formula	symmetry	functional	remark	result
Ba2HfIrO6	Fm-3m, #225	DFT-r2SCAN	-	mean field temperature 334 K; Curie Weiss temperature 334 K; magnon bandwidth 241 meV
Fe3Cd on amorphous ZrO2	-	DFT-r2SCAN	a learned potential made the glass	work function of the parted electrode 3.963 eV; unrelaxed work of separation 0.654 J/m²